Calculated properties

Al3 Fe1 Hf1 [Pnma] by r²SCAN => unit-cell volume (20 atoms) 322.0 Å³, volume per atom 16.10 Å³
Ga1 In3 Se2 Te2 [Cm] by rev-vdW-DF2 => cell volume 504.7 Å³, number of formula units Z 2
Cl6 Cs1 Sb1 [R3̄] by r²SCAN => unit cell volume (hexagonal axes, 24 atoms) 739.2 Å³
As2 P1 S3 Sc6 [C2/m] by r²SCAN => unit-cell volume 452.6 Å³, number of formula units Z 2
Mg2Y3Ga [P-3m1] by r²SCAN => unit cell volume (Z = 1) 153.5 Å³
B1 La1 Ni1 Rh2 [P4/mmm] by PBEsol => unit-cell volume (5 atoms) 72.40 Å³, volume per atom 14.48 Å³
LaPdGe2Si [I4mm] by MACE-MPA-0 (machine-learned potential) => conventional cell volume (Z = 2) 199.6 Å³
Co3 H4 O10 Pt2 [P1̄] by r²SCAN => conventional cell volume 177.8 Å³, number of atoms in the cell 19